First-principles data

Within r2SCAN, Al3(As4O6)(AsO4)3 (space group P-43n) is found to have a volume of the conventional unit cell of 818.2 Å³, a number of formula units Z of 2 and a volume per atom of 14.61 Å³. Al2PAs (space group P3m1, trigonal) was studied in GFN1-xTB (tight binding), where its cell volume equals 257.8 Å³ and its number of formula units Z equals 3. Within r2SCAN, AuVSe2 (space group P63/mmc) is found to have a unit-cell volume (8 atoms) of 166.9 Å³. Within r2SCAN+U, VO (space group R-3m) is found to have a unit cell volume (hexagonal axes) of 301.5 Å³, a number of atoms in the cell of 30 and a volume per atom of 10.05 Å³. Within r2SCAN, rocksalt SnSe is found to have a volume of the unit cell of 216.8 Å³ and a number of formula units Z of 4. Within r2SCAN, Sr2CuAu4Ga3 (space group P-4m2, tetragonal) is found to have a unit-cell volume of 210.8 Å³, a number of formula units Z of 1 and a volume per atom of 21.08 Å³. Within r2SCAN, NaHfON (space group R3m, rhombohedral) is found to have a cell volume V (hexagonal axes) of 150.4 Å³ and a number of formula units Z of 3. BaRhCoAs2 (space group F222, orthorhombic) was studied in LDA, where its cell volume (Z = 4) equals 388.1 Å³ and its volume per atom equals 19.41 Å³. Within HSE06, SrNiAgGa (space group R3m, rhombohedral) is found to have a unit cell volume (hexagonal axes) of 264.6 Å³ and a number of formula units Z of 3. Al5PBi2Sb2 (space group R3m, rhombohedral) was studied in PBEsol, where its unit cell volume (hexagonal axes) equals 849.8 Å³ and its number of atoms in the cell equals 30. YLaSi2O7 (space group C2) was studied in PBEsol, where its conventional cell volume (22 atoms) equals 299.9 Å³. MoMnAs (space group P-43m) was studied in r2SCAN, where its unit-cell volume (Z = 4) equals 184.0 Å³. Within EAM (force field), WAg (space group Cmmm, orthorhombic) is found to have a unit cell volume of 68.08 Å³ and a number of formula units Z of 2. Within r2SCAN, Zn8RhTi7N16 (space group P1, triclinic) is found to have a unit cell volume of 383.7 Å³ and a number of formula units Z of 1. BaTiO3 (space group C2/m, monoclinic) was studied in r2SCAN, where its unit cell volume (20 atoms) equals 328.9 Å³. FeCo7 (space group Cmm2) was studied in EAM (force field), where its conventional cell volume equals 178.4 Å³ and its number of atoms in the cell equals 16. Cs3Cr4O12 (space group R3, rhombohedral) was studied in r2SCAN, where its cell volume (hexagonal axes) equals 1131 Å³ and its number of atoms in the cell equals 57. Within r2SCAN+rVV10, C24H20CuN14O6 (space group P-1, triclinic) is found to have a unit-cell volume of 624.6 Å³ and a number of formula units Z of 1. PrLiIn5 (space group P4/mmm, tetragonal) was studied in MACE-MPA-0 (machine-learned potential), where its volume of the unit cell (Z = 1) equals 176.0 Å³. Within PET-OMat-S (machine-learned potential), SrPdRhGe2 (space group I-4m2, tetragonal) is found to have a unit cell volume (Z = 2) of 199.2 Å³ and a volume per atom of 19.92 Å³. Within SCAN, TiNbMoRu (space group F-43m, cubic) is found to have a unit-cell volume of 248.1 Å³, a number of formula units Z of 4 and a volume per atom of 15.51 Å³. Sc3Cu3Ga8 (space group Immm) was studied in r2SCAN, where its cell volume (Z = 2) equals 446.9 Å³. Ta2CrFe (space group Fm-3m, cubic) was studied in r2SCAN, where its unit cell volume equals 228.0 Å³ and its number of formula units Z equals 4. Pt3Zn (space group P-6m2, hexagonal) was studied in r2SCAN, where its volume of the unit cell (4 atoms) equals 59.35 Å³ and its volume per atom equals 14.84 Å³.